PBEsol gives rhombohedral GeBiSbTe4 [R3m, #160] a volume of the unit cell (hexagonal axes, Z = 3) of 625.1 Å³.